C₉H₁₈S₂Te (space group #4)
functional: r²SCAN+rVV10
energy of the nonpolar reference structure relative to the polar phase: 421 meV/atom

PTeCl₉ (space group #46)
functional: r²SCAN+rVV10
energy of the nonpolar reference structure relative to the polar phase: 22.7 meV/atom